Computed values

PBE run on ZrNbCN (space group Pmm2) finished: conventional cell volume (Z = 1) = 48.52 Å³
r2SCAN run on C2LaRu (space group #63) finished: unit cell volume (Z = 4) = 229.4 Å³, volume per atom = 14.33 Å³
HSE06 run on Ca2IrAgN (space group P4/mmm) finished: unit cell volume (Z = 1) = 97.48 Å³, volume per atom = 19.50 Å³
PET-OMAD-S (machine-learned potential) run on CdO6Zn5 (space group #8) finished: unit cell volume (24 atoms) = 298.6 Å³, volume per atom = 12.44 Å³
HSEsol+SOC run on IrPb (space group Cmcm) finished: unit cell volume = 161.3 Å³, number of formula units Z = 4
r2SCAN run on SrTiInSi2 (space group Cmc21) finished: cell volume = 470.2 Å³, number of atoms in the cell = 20
r²SCAN+rVV10 run on AlVO4 (space group Cmcm) finished: unit-cell volume (24 atoms) = 255.1 Å³, volume per atom = 10.63 Å³
PET-OMat-S (machine-learned potential) run on Ca9In4 (space group #87) finished: unit cell volume (26 atoms) = 866.9 Å³
r2SCAN run on AsLiO5Th3 (space group #129) finished: cell volume V = 316.8 Å³, number of formula units Z = 2
r²SCAN+rVV10 run on PrRbS2 (space group #166) finished: volume of the conventional unit cell (hexagonal axes) = 355.1 Å³, number of atoms in the cell = 12, volume per atom = 29.59 Å³
r2SCAN run on Ag2CdGeS4 (space group #33) finished: unit cell volume = 737.9 Å³, number of formula units Z = 4
r2SCAN run on Cu5Ge2S7 (space group Cc) finished: unit cell volume (Z = 4) = 1014 Å³